Calculated properties

Mg2RuGe (P63/mmc, hexagonal) was studied in DFT-r2SCAN, where its bare intraband plasma frequency ħω_p equals 5.05 eV, its lowest bare plasma energy over all polarisations equals 3.27 eV, its −ε′/ε″ (633 nm) equals 0.29, its solar absorptance of an opaque sample equals 45 % and its average imaginary part of the interband relative permittivity (800–2500 nm) equals 18.

Li4RhPdTl2 (P-4m2, tetragonal) was studied in DFT-r2SCAN, where its bare intraband plasma frequency ħω_p equals 5.62 eV, its lowest bare plasma energy over all polarisations equals 5.27 eV, its first (lowest) plasmon energy equals 11.36 eV, its −ε′/ε″ (633 nm) equals 1.0, its solar absorptance of an opaque sample equals 28 % and its visible light transmittance of a 10 nm film equals 41 %.

AgZnAl2 (C2/m) was studied in DFT-r2SCAN, where its bare intraband plasma frequency ħω_p equals 8.64 eV, its lowest bare plasma energy over all polarisations equals 7.00 eV, its first (lowest) plasmon energy equals 13.59 eV, its −ε′/ε″ (633 nm) equals 1.1, its solar absorptance of an opaque sample equals 19 % and its visible light transmittance of a 10 nm film equals 15 %.

Within DFT-r2SCAN, Cu5AgAu2 (Pbam, orthorhombic) is found to have a bare intraband plasma frequency ħω_p of 7.53 eV, a lowest bare plasma energy over all polarisations of 7.39 eV, a −ε′/ε″ (633 nm) of 1.4, a solar absorptance of an opaque sample of 21 %, a visible light transmittance of a 10 nm film of 42 % and a width of the photon-energy range with hyperbolic dispersion of 0.00 eV.

Within DFT-r2SCAN, YPd12In3 (P4/mmm, tetragonal) is found to have a bare intraband plasma frequency ħω_p of 3.92 eV, a lowest bare plasma energy over all polarisations of 3.14 eV, a −ε′/ε″ (633 nm) of 0.04, a solar absorptance of an opaque sample of 39 %, a visible light transmittance of a 10 nm film of 19 % and a width of the photon-energy range with hyperbolic dispersion of 0.00 eV.

Within DFT-r2SCAN, Ca3Ga2 (C2/c, monoclinic) is found to have a bare intraband plasma frequency ħω_p of 2.71 eV, a lowest bare plasma energy over all polarisations of 2.48 eV, a first (lowest) plasmon energy of 11.59 eV, a −ε′/ε″ (633 nm) of 0.59, a solar absorptance of an opaque sample of 42 % and a visible light transmittance of a 10 nm film of 36 %.

NiZr2Se6 (C2/m) was studied in r²SCAN+rVV10, where its bare intraband plasma frequency ħω_p equals 2.18 eV, its lowest bare plasma energy over all polarisations equals 0.39 eV, its first (lowest) plasmon energy equals 19.33 eV, its solar absorptance of an opaque sample equals 64 %, its visible light transmittance of a 10 nm film equals 46 % and its width of the photon-energy range with hyperbolic dispersion equals 0.32 eV.

Within DFT-r2SCAN, Mg2Ni3Sn (R-3m, rhombohedral) is found to have a bare intraband plasma frequency ħω_p of 4.02 eV, a lowest bare plasma energy over all polarisations of 3.01 eV, a first (lowest) plasmon energy of 14.94 eV, a −ε′/ε″ (633 nm) of 0.50, a solar absorptance of an opaque sample of 38 % and a visible light transmittance of a 10 nm film of 33 %.